Within r2SCAN+rVV10, Pn-3m Cu2O(110) on I-42m Cu2CdSnTe4(001) is found to have a shortest interatomic distance across the interface of 1.95 angstrom.
Within r2SCAN+rVV10, a Pm-3m MgPd (110)/R-3m GaGeTe (0001) stack is found to have a shortest interatomic distance across the interface of 2.69 angstrom and an interfacial dipole of 0.14 eV.
Imm2 Cu2SnTe3(010) on Pnma GeS(100) was studied in r2SCAN+rVV10, where its shortest interatomic distance across the interface equals 2.61 angstrom and its interfacial dipole equals 0.19 eV.
a P2₁ HfZrO₄ (10-2) [ferroelectric hafnia (210)]/Cmc2₁ Bi₂SiO₅ (100) stack was studied in r2SCAN+rVV10, where its shortest interatomic distance across the interface equals 2.11 angstrom.
a P6₃/mmc Ti₂AlC (0001)/Pmn2₁ Cu₂HgSiS₄ (010) stack was studied in r2SCAN+rVV10, where its shortest interatomic distance across the interface equals 2.33 angstrom and its interfacial dipole equals -0.0735 eV.
Within r2SCAN+rVV10, a P6/mmm TaB₂ (10-12)/P4₂/mnm ZnF₂ (100) stack is found to have a shortest interatomic distance across the interface of 2.00 angstrom and an interfacial dipole of -1.17 eV.
Fm-3m LiF(100) on P-43m Cu3NbSe4(100) was studied in r2SCAN+rVV10, where its shortest interatomic distance across the interface equals 1.93 angstrom.
Within r2SCAN+rVV10, a Fm-3m TiN (100)/I-42d AgGaS₂ (101) stack is found to have a shortest interatomic distance across the interface of 1.99 angstrom and an interfacial dipole of -1.95 eV.
a P-6m2 MoP (10-10)/P-1 Ca₂V₂O₇ (101) stack was studied in r2SCAN+rVV10, where its shortest interatomic distance across the interface equals 1.65 angstrom and its interfacial dipole equals 1.73 eV.
Fm-3m Pt(100) on Cmc21 SrBi2Ta2O9(100) was studied in r2SCAN+rVV10, where its shortest interatomic distance across the interface equals 2.01 angstrom and its interfacial dipole equals -0.578 eV.
Within r2SCAN+rVV10, a P-42₁c Pd₄S (110)/Fm-3m RbF (100) stack is found to have a shortest interatomic distance across the interface of 2.17 angstrom and an interfacial dipole of 2.27 eV.
a Pm-3m ScPt (111)/R-3m BaGeF₆ (11-20) stack was studied in r2SCAN+rVV10, where its shortest interatomic distance across the interface equals 1.90 angstrom and its interfacial dipole equals -1.37 eV.
Within r2SCAN+rVV10, a Fm-3m Cu (111)/R-3m Ba₃Nb₂O₈ (0001) stack is found to have a shortest interatomic distance across the interface of 1.96 angstrom and an interfacial dipole of 2.13 eV.
a P6₃/mmc Ti (0001)/F-43m AlSb (111)A stack, fit 2 was studied in r2SCAN+rVV10, where its shortest interatomic distance across the interface equals 2.67 angstrom and its interfacial dipole equals 0.649 eV.
Within r2SCAN+rVV10, P6/mmm TiB2(10-11) on Ia-3 Tm2O3(110) is found to have a shortest interatomic distance across the interface of 1.52 angstrom and an interfacial dipole of 2.38 eV.
Within r2SCAN+rVV10, a C2/m AlNbO₄ (001)/Fd-3m Si (100) stack is found to have a shortest interatomic distance across the interface of 1.72 angstrom.
P63/mmc Mg(10-11) on P-31m BaSb2O6(11-20), fit 3 was studied in r2SCAN+rVV10, where its shortest interatomic distance across the interface equals 1.90 angstrom and its interfacial dipole equals -0.150 eV.
a Fm-3m Al (111)/R-3m Bi₂Se₃ (0001) stack was studied in r2SCAN+rVV10, where its shortest interatomic distance across the interface equals 2.75 angstrom and its interfacial dipole equals -0.65 eV.
an I4/mmm MoSi₂ (110)/Cc Ga₂Se₃ (010) stack was studied in r2SCAN+rVV10, where its shortest interatomic distance across the interface equals 2.44 angstrom and its interfacial dipole equals -0.525 eV.